First-principles data

| Formula | Symmetry | Method | Result |
|---|---|---|---|
| Sr$_{3}$Fe$_{2}$O$_{4}$Cl$_{2}$ | I4/mmm | r²SCAN+U | cell volume V 366.5 Å³; number of atoms in the cell 22 |
| BaO | P4$_{2}$/mnm | PET-OMAD-S (machine-learned potential) | unit cell volume (Z = 4) 214.2 Å³; volume per atom 26.78 Å³ |
| Y$_{2}$Au$_{8}$Ga | Immm | r²SCAN | unit cell volume (Z = 2) 431.0 Å³ |
| RbNbO$_{3}$ | R3m | r²SCAN | volume of the conventional unit cell (hexagonal axes) 205.8 Å³; number of formula units Z 3 |
| KAgMgS$_{2}$ | P2/c | SevenNet-l3i5 (machine-learned potential) | conventional cell volume (Z = 2) 267.0 Å³; volume per atom 26.70 Å³ |
| half-Heusler VCoSn | F-43m | r²SCAN | unit-cell volume 191.3 Å³; number of formula units Z 4 |
| Ag$_{3}$AlGa$_{2}$S$_{6}$ | P31m | r²SCAN | conventional cell volume 224.5 Å³; number of atoms in the cell 12; volume per atom 18.71 Å³ |
| UMn2Si2 | I4/mmm | r²SCAN | unit cell volume 166.2 Å³; number of atoms in the cell 10 |
| RbLiMg7Te6Se2 | P3m1 | HSEsol | cell volume 642.9 Å³; number of formula units Z 1 |
| CuPt-ordered InP$_{0.5}$As$_{0.5}$ | - | PET-MAD-S 1.6 (machine-learned potential) | volume of the unit cell (hexagonal axes) 324.4 Å³; number of atoms in the cell 12 |
| Ti7Ge | P-6m2 | r²SCAN | unit cell volume 398.9 Å³; number of formula units Z 3; volume per atom 16.62 Å³ |
| Mn3Pd2F10 | P-421m | r²SCAN+U | unit cell volume (Z = 2) 405.0 Å³; volume per atom 13.50 Å³ |